DFT results

PBE run on CrN₂Zr [P-3m1, No. 164] (remark: not the ground state) finished: volume of the conventional unit cell = 43.29 Å³, number of atoms in the cell = 4, volume per atom = 10.82 Å³
HSE06 run on N₂TeZr₂ [P6₃/mmc, No. 194] finished: cell volume V = 164.9 Å³, number of atoms in the cell = 10